* MgHfZrO5 (Amm2): MACE-MPA-0 (machine-learned potential) volume 14 Å³/atom
* WMoC (I-4m2): PET-MAD-S 1.6 (machine-learned potential) (remark: without LO-TO splitting) highest zone-center phonon 714 cm-1
* technetium phosphide (TcP) (P-6m2): PBEsol magnetic moment 0.0 μB/atom
* sodium indium aluminum telluride (NaIn2AlTe4) (I222): r2SCAN+rVV10 calculated band gap 1.5 eV
* 1T-ZrTe2 (P-3m1): optB86b-vdW magnetic moment 0.0 μB/atom
* lithium vanadium bromide (Li2VBr4) (Cmmm): r2SCAN+U+rVV10 largest atomic moment 2.58 μB, magnetisation 0.00 T, lead of parallel spins over the best other order -7 meV per magnetic atom
* GaBP2 (P3m1), +1.2% biaxial strain in the (0001) plane: PBEsol (remark: without LO-TO splitting) highest zone-center phonon 703 cm-1
* ordered CsI0.25Br0.75 (Im-3m): PBEsol longitudinal speed of sound in a polycrystal 2.410 km/s, transverse speed of sound in a polycrystal 1.394 km/s, elastic Debye temperature 134.2 K
* ordered AlP0.75As0.25 (P-4m2), on the lattice of Ga4P3As: PBEsol lowest optical phonon at the zone centre (negative if imaginary) 90.42 cm⁻¹, mean electronic relative permittivity 8.580, long-wavelength refractive index (mean over directions) 2.929
* ordered Si0.5Sn0.5 (P-6m2), -0.8% biaxial strain in the (0001) plane: LDA volume 26 Å³/atom
* Hf6SiAs2 (P-62m): r²SCAN density 12.16 g/cm³, cohesive energy 6.23 eV/atom, states at Fermi level 0.30 per eV per atom
* tetragonal rhenium disilicide: r2SCAN, from the optical spectrum plasma energy of the free electrons 6.41 eV